Computed values

r2SCAN meta-GGA run on Ti4RhIr (C2/m) finished: hull distance = 0.0 meV atom⁻¹, energy of cohesion = 5.94 eV/atom, electronic density of states at the Fermi level N(EF) = 0.39 per eV per atom, Sommerfeld constant without mass enhancement = 5.58 mJ/(mol K²), crystallographic density Dx = 8.84 g cm⁻³, formation energy with SOC = -0.723 eV/atom
r2SCAN meta-GGA run on VCuSn4 (P4/mcc) finished: hull distance = 115 meV atom⁻¹, energy of cohesion = 3.53 eV/atom, electronic density of states at the Fermi level N(EF) = 0.52 per eV per atom, Sommerfeld constant without mass enhancement = 7.32 mJ/(mol K²), crystallographic density Dx = 7.94 g cm⁻³, formation energy with SOC = 0.076 eV/atom
r2SCAN meta-GGA run on Y8Ir (P-62m) finished: hull distance = 64 meV atom⁻¹, energy of cohesion = 4.66 eV/atom, electronic density of states at the Fermi level N(EF) = 0.92 per eV per atom, Sommerfeld constant without mass enhancement = 19.62 mJ/(mol K²), crystallographic density Dx = 5.50 g cm⁻³, formation energy with SOC = -0.196 eV/atom
PBEsol+DMFT run on CrPd8 (I4/mmm), (100) face, 4.1 Å thick film (remark: not the ground state) finished: electronic specific heat coefficient Cel/T = 101.88 mJ/(mol K²)
r2SCAN meta-GGA run on PuSeS (P21/c) finished: hull distance = 4 meV atom⁻¹, energy of cohesion = 4.67 eV/atom, electronic density of states at the Fermi level N(EF) = 0.64 per eV per atom, Sommerfeld constant without mass enhancement = 4.50 mJ/(mol K²), crystallographic density Dx = 8.74 g cm⁻³, formation energy with SOC = -1.730 eV/atom
PBEsol+DMFT run on FePt2B (Pnma), using the FeCo2B cell parameters finished: electronic specific heat coefficient Cel/T = 19.692 mJ/(mol K²)
r2SCAN meta-GGA run on YPd6Au5 (Cmmm) finished: hull distance = 0.0 meV atom⁻¹, energy of cohesion = 4.21 eV/atom, electronic density of states at the Fermi level N(EF) = 0.25 per eV per atom, Sommerfeld constant without mass enhancement = 7.2 mJ/(mol K²), crystallographic density Dx = 14.15 g cm⁻³, formation energy with SOC = -0.394 eV/atom
PBEsol+DMFT run on NbW (Fd-3m) finished: electronic specific heat coefficient Cel/T = 2.954 mJ/(mol K²)
r2SCAN meta-GGA run on amorphous Cu56Ca32B12 (remark: a learned potential made the glass) finished: density of states N(EF) = 0.41 per eV per atom, unrenormalized Sommerfeld coefficient γ = 1.17 ×10⁻⁴ k_B/K per atom
r2SCAN meta-GGA run on Pt3Zn finished: relative volume of formation = -2.00 %, enthalpy of formation = -140.64 kJ/mol, signed distance to the convex hull of competing phases (negative if stable) = -18.60 kJ/mol, elastic modulus = 203.100 GPa, incompressibility = 235.0 GPa, modulus of elasticity in shear = 74.9 GPa
r2SCAN meta-GGA run on YMnSi (P4/nmm) finished: CV at 50 K = 14.4 J/(mol K), CV at 100 K = 40.8 J/(mol K), CV at 200 K = 62.4 J/(mol K), CV at 298 K = 68.7 J/(mol K), CV at 600 K = 73.2 J/(mol K), CV at 1000 K = 74.1 J/(mol K)
r2SCAN meta-GGA run on CaBi(BO3)2 (R-3) finished: CV at 50 K = 30 J/(mol K), CV at 100 K = 78 J/(mol K), CV at 200 K = 135 J/(mol K), CV at 298 K = 168 J/(mol K), CV at 600 K = 216 J/(mol K), CV at 1000 K = 235 J/(mol K)
r2SCAN+U run on CuCr4O12 (C2) finished: hull distance = 93 meV atom⁻¹, electronic density of states at the Fermi level N(EF) = 0.17 per eV per atom, Sommerfeld constant without mass enhancement = 7.0 mJ/(mol K²), crystallographic density Dx = 3.30 g cm⁻³
r2SCAN meta-GGA run on Ti2Ni9Rh (P4/mmm) finished: hull distance = 85 meV atom⁻¹, energy of cohesion = 4.98 eV/atom, electronic density of states at the Fermi level N(EF) = 0.73 per eV per atom, Sommerfeld constant without mass enhancement = 20.5 mJ/(mol K²), crystallographic density Dx = 8.78 g cm⁻³
r2SCAN meta-GGA run on Zr6Fe7Al16 (Fm-3m) finished: hull distance = 46 meV atom⁻¹, energy of cohesion = 4.71 eV/atom, electronic density of states at the Fermi level N(EF) = 0.48 per eV per atom, Sommerfeld constant without mass enhancement = 32.5 mJ/(mol K²), crystallographic density Dx = 5.07 g cm⁻³
r2SCAN meta-GGA run on zinc-blende cadmium monosulfide (CdS) finished: vib. entropy (50 K) = 12.8 J/(mol K), vib. entropy (100 K) = 29.2 J/(mol K), vib. entropy (200 K) = 55.0 J/(mol K), vib. entropy (298 K) = 72.8 J/(mol K), vib. entropy (600 K) = 106.2 J/(mol K), vib. entropy (1000 K) = 131.4 J/(mol K); vs lab value: CdS (wurtzite, P63mc): standard entropy 71 J/(mol K) (298 K)
PBEsol+DMFT run on Nb2AuB2 (Cmmm) finished: electronic specific heat coefficient Cel/T = 4.930 mJ/(mol K²)
r2SCAN meta-GGA run on PtAg2Zn5 (I4/mmm) finished: hull distance = 31 meV atom⁻¹, energy of cohesion = 2.56 eV/atom, electronic density of states at the Fermi level N(EF) = 0.25 per eV per atom, Sommerfeld constant without mass enhancement = 4.72 mJ/(mol K²), crystallographic density Dx = 10.38 g cm⁻³, formation energy with SOC = -0.207 eV/atom
r2SCAN meta-GGA run on Y5ScAu6 (Immm) finished: hull distance = 43 meV atom⁻¹, energy of cohesion = 4.66 eV/atom, electronic density of states at the Fermi level N(EF) = 0.53 per eV per atom, Sommerfeld constant without mass enhancement = 15.1 mJ/(mol K²), crystallographic density Dx = 10.32 g cm⁻³, formation energy with SOC = -0.929 eV/atom
PET-MAD, harmonic, at constant volume, on a structure that the potential relaxed and DFT didn't run on Y2MoN3 (C2/m) finished: harmonic heat capacity at 298 K by a learned potential = 121.2 J/(mol K)
r2SCAN meta-GGA run on Ti6Pd5Pt (Immm) finished: hull distance = 26 meV atom⁻¹, energy of cohesion = 5.15 eV/atom, electronic density of states at the Fermi level N(EF) = 0.79 per eV per atom, Sommerfeld constant without mass enhancement = 22.2 mJ/(mol K²), crystallographic density Dx = 9.10 g cm⁻³, formation energy with SOC = -0.623 eV/atom
r2SCAN meta-GGA run on Ca3PtIn3Si2 (P-62m) finished: hull distance = 83 meV atom⁻¹, energy of cohesion = 3.84 eV/atom, electronic density of states at the Fermi level N(EF) = 0.26 per eV per atom, Sommerfeld constant without mass enhancement = 5.58 mJ/(mol K²), crystallographic density Dx = 5.87 g cm⁻³, formation energy with SOC = -0.671 eV/atom
r2SCAN+rVV10, harmonic, at constant volume run on CuAu-type InGaAs2 finished: r2SCAN harmonic phonon heat capacity at 298 K = 94.0 J/(mol K)
r2SCAN meta-GGA run on V5Ru6Si (P2/m) finished: hull distance = 1 meV atom⁻¹, energy of cohesion = 5.92 eV/atom, electronic density of states at the Fermi level N(EF) = 0.63 per eV per atom, Sommerfeld constant without mass enhancement = 17.8 mJ/(mol K²), crystallographic density Dx = 9.31 g cm⁻³
r2SCAN+rVV10 run on LaC (C2/m) finished: hull distance = 7 meV atom⁻¹, energy of cohesion = 6.25 eV/atom, electronic density of states at the Fermi level N(EF) = 0.52 per eV per atom, Sommerfeld constant without mass enhancement = 2.44 mJ/(mol K²), crystallographic density Dx = 5.06 g cm⁻³
r2SCAN meta-GGA run on Ba2CuO2F (R-3m) finished: softest optical mode frequency at q = 0 (negative if unstable) = 48.85 cm⁻¹, directionally averaged linear coefficient of thermal expansion (CTE) at 300 K = 15.46 10⁻⁶/K, Gruneisen gamma at 300 K = 1.218, constant-pressure heat capacity (Cp) at 300 K = 135.42 J/(mol K), entropy at 298.15 K = 202.20 J/(mol K)
r2SCAN+rVV10 run on NiCrSe2 (P21/c) finished: hull distance = 153 meV atom⁻¹, energy of cohesion = 3.98 eV/atom, electronic density of states at the Fermi level N(EF) = 0.16 per eV per atom, Sommerfeld constant without mass enhancement = 1.48 mJ/(mol K²), crystallographic density Dx = 5.87 g cm⁻³
PET-OMat, harmonic, at constant volume, on a structure that the potential relaxed and DFT didn't run on In2CrO3 (P-3) finished: harmonic heat capacity at 298 K by a learned potential = 121.2 J/(mol K)
r2SCAN meta-GGA run on Lu2Cu2O5 (Pna21) finished: CV at 50 K = 36.0 J/(mol K), CV at 100 K = 82.8 J/(mol K), CV at 200 K = 148.5 J/(mol K), CV at 298 K = 181.8 J/(mol K), CV at 600 K = 211.5 J/(mol K), CV at 1000 K = 219.6 J/(mol K)
r2SCAN meta-GGA run on Ag7Al3 (Pmm2) finished: hull distance = 53 meV atom⁻¹, energy of cohesion = 3.09 eV/atom, electronic density of states at the Fermi level N(EF) = 0.30 per eV per atom, Sommerfeld constant without mass enhancement = 7.1 mJ/(mol K²), crystallographic density Dx = 8.27 g cm⁻³
r2SCAN meta-GGA run on Y2Mn2GeSiC (Cm) finished: hull distance = 2 meV atom⁻¹, energy of cohesion = 5.06 eV/atom, electronic density of states at the Fermi level N(EF) = 0.44 per eV per atom, Sommerfeld constant without mass enhancement = 7.21 mJ/(mol K²), crystallographic density Dx = 5.64 g cm⁻³
r2SCAN, harmonic, at constant volume run on Ho(SH)S (P21/m) finished: r2SCAN harmonic phonon heat capacity at 298 K = 80.0 J/(mol K)